According to r2SCAN+rVV10, ordered Ba$_{0.8}$Sr$_{0.2}$S [Immm] (calculated at 600 K) has a lattice thermal conductivity within one 100 nm grain (a) of 1.7 W/(m K), a lattice thermal conductivity within one 100 nm grain (b) of 1.6 W/(m K) and a lattice thermal conductivity within one 100 nm grain (c) of 1.3 W/(m K).

According to r²SCAN, ZnInRhO4 [Imma] (at 600 K) has a lattice thermal conductivity within one 100 nm grain (a) of 6.7 W/(m K), a lattice thermal conductivity within one 100 nm grain (b) of 5.5 W/(m K) and a lattice thermal conductivity within one 100 nm grain (c) of 5.1 W/(m K).

According to r²SCAN, MgAlCrS4 [Imma] (at 300 K) has a lattice thermal conductivity within one 100 nm grain (a) of 6.9 W/(m K), a lattice thermal conductivity within one 100 nm grain (b) of 8.2 W/(m K) and a lattice thermal conductivity within one 100 nm grain (c) of 7.0 W/(m K).

According to r²SCAN, CuCoSnS$_4$ [Imma] (calculated at 600 K) has a lattice thermal conductivity within one 100 nm grain (a) of 2.4 W/(m K), a lattice thermal conductivity within one 100 nm grain (b) of 2.2 W/(m K) and a lattice thermal conductivity within one 100 nm grain (c) of 2.0 W/(m K).

According to r²SCAN, HfSnO$_4$ [Cmmm] (calculated at 600 K) has a lattice thermal conductivity within one 100 nm grain (a) of 7.9 W/(m K), a lattice thermal conductivity within one 100 nm grain (b) of 7.7 W/(m K) and a lattice thermal conductivity within one 100 nm grain (c) of 14 W/(m K).

At the r²SCAN level, PdAlCrO$_6$ [P4$_2$nm] (calculated at 300 K) shows a lattice thermal conductivity within one 100 nm grain (a) of 13 W/(m K), a lattice thermal conductivity within one 100 nm grain (b) of 13 W/(m K) and a lattice thermal conductivity within one 100 nm grain (c) of 15 W/(m K).

At the r²SCAN level, GdWO$_4$Cl [C2/m] (calculated at 300 K) shows a lattice thermal conductivity within one 100 nm grain (a) of 1.3 W/(m K), a lattice thermal conductivity within one 100 nm grain (b) of 1.3 W/(m K) and a lattice thermal conductivity within one 100 nm grain (c) of 1.6 W/(m K).

According to r²SCAN, NaGaO$_2$ [R-3m] (calculated at 300 K) has a lattice thermal conductivity within one 100 nm grain (a) of 11 W/(m K), a lattice thermal conductivity within one 100 nm grain (b) of 11 W/(m K) and a lattice thermal conductivity within one 100 nm grain (c) of 4.7 W/(m K).

According to r2SCAN+rVV10, BaGdAgS$_3$ [Cmcm] (calculated at 600 K) has a lattice thermal conductivity within one 100 nm grain (a) of 1.2 W/(m K), a lattice thermal conductivity within one 100 nm grain (b) of 0.61 W/(m K) and a lattice thermal conductivity within one 100 nm grain (c) of 0.79 W/(m K).

According to r2SCAN+rVV10, Br4Cs2I2Pd [I4/mmm] (at T = 300 K) has a lattice thermal conductivity within one 100 nm grain (a) of 0.41 W/(m K), a lattice thermal conductivity within one 100 nm grain (b) of 0.41 W/(m K) and a lattice thermal conductivity within one 100 nm grain (c) of 0.46 W/(m K).

At the r²SCAN level, O4RuSb [P21/c] (at T = 300 K) shows a lattice thermal conductivity within one 100 nm grain (a) of 19 W/(m K), a lattice thermal conductivity within one 100 nm grain (b) of 16 W/(m K) and a lattice thermal conductivity within one 100 nm grain (c) of 21 W/(m K).

At the r²SCAN level, Li$_2$BeSiS$_4$ [I-4] (calculated at 600 K) shows a lattice thermal conductivity within one 100 nm grain (a) of 4.5 W/(m K), a lattice thermal conductivity within one 100 nm grain (b) of 4.5 W/(m K) and a lattice thermal conductivity within one 100 nm grain (c) of 4.9 W/(m K).

At the r²SCAN level, K$_2$MgRuH$_6$ [P-3m1] (calculated at 300 K) shows a lattice thermal conductivity within one 100 nm grain (a) of 2.4 W/(m K), a lattice thermal conductivity within one 100 nm grain (b) of 2.4 W/(m K) and a lattice thermal conductivity within one 100 nm grain (c) of 9.8 W/(m K).

According to r²SCAN, Ba2CaC6O6N6 [R-3] (at 600 K) has a lattice thermal conductivity within one 100 nm grain (a) of 1.4 W/(m K), a lattice thermal conductivity within one 100 nm grain (b) of 1.4 W/(m K) and a lattice thermal conductivity within one 100 nm grain (c) of 0.96 W/(m K).

At the r²SCAN level, CrN [P6$_3$/mmc] (calculated at 600 K) shows a lattice thermal conductivity within one 100 nm grain (a) of 17 W/(m K), a lattice thermal conductivity within one 100 nm grain (b) of 17 W/(m K) and a lattice thermal conductivity within one 100 nm grain (c) of 22 W/(m K).

According to r2SCAN+rVV10, Sc$_2$Te$_3$ [Fddd] (calculated at 300 K) has a lattice thermal conductivity within one 100 nm grain (a) of 1.9 W/(m K), a lattice thermal conductivity within one 100 nm grain (b) of 2.1 W/(m K) and a lattice thermal conductivity within one 100 nm grain (c) of 1.9 W/(m K).

According to r2SCAN+U+rVV10, Co(SO$_4$)$_2$ [C2/m] (calculated at 300 K) has a lattice thermal conductivity within one 100 nm grain (a) of 1.1 W/(m K) and a lattice thermal conductivity within one 100 nm grain (b) of 0.54 W/(m K).

At the r²SCAN level, Na$_2$NpPuN$_4$ [P2/m] (calculated at 300 K) shows a lattice thermal conductivity within one 100 nm grain (a) of 2.2 W/(m K), a lattice thermal conductivity within one 100 nm grain (b) of 6.7 W/(m K) and a lattice thermal conductivity within one 100 nm grain (c) of 5.3 W/(m K).

According to r2SCAN+rVV10, MnSnTe2 [R-3m] (at 300 K) (remark: metallic, and in good metals electrons carry most of the heat; the lattice part leaves out scattering by electrons, so may be too high) has a lattice thermal conductivity within one 100 nm grain (a) of 1.4 W/(m K), a lattice thermal conductivity within one 100 nm grain (b) of 1.4 W/(m K) and a lattice thermal conductivity within one 100 nm grain (c) of 1.7 W/(m K).

According to r2SCAN+U, MnH2P2O7 [C2/c] (at 600 K) has a lattice thermal conductivity within one 100 nm grain (a) of 1.7 W/(m K), a lattice thermal conductivity within one 100 nm grain (b) of 1.8 W/(m K) and a lattice thermal conductivity within one 100 nm grain (c) of 1.4 W/(m K).

At the r²SCAN level, SrCuAs [P6$_3$/mmc] (calculated at 600 K) shows a lattice thermal conductivity within one 100 nm grain (a) of 2.3 W/(m K), a lattice thermal conductivity within one 100 nm grain (b) of 2.3 W/(m K) and a lattice thermal conductivity within one 100 nm grain (c) of 1.6 W/(m K).

According to r2SCAN+rVV10, Mn$_2$SnS$_6$ [C2/m] (calculated at 300 K) has a lattice thermal conductivity within one 100 nm grain (a) of 2.4 W/(m K), a lattice thermal conductivity within one 100 nm grain (b) of 15 W/(m K) and a lattice thermal conductivity within one 100 nm grain (c) of 4.3 W/(m K).

According to r2SCAN+U, melilite-type Ba$_2$CoGe$_2$O$_7$ (calculated at 600 K) has a lattice thermal conductivity within one 100 nm grain (a) of 1.2 W/(m K), a lattice thermal conductivity within one 100 nm grain (b) of 1.2 W/(m K) and a lattice thermal conductivity within one 100 nm grain (c) of 0.93 W/(m K).

According to r²SCAN, YCu$_3$S$_3$ [P-31m] (calculated at 300 K) has a lattice thermal conductivity within one 100 nm grain (a) of 1.2 W/(m K), a lattice thermal conductivity within one 100 nm grain (b) of 1.2 W/(m K) and a lattice thermal conductivity within one 100 nm grain (c) of 1.0 W/(m K).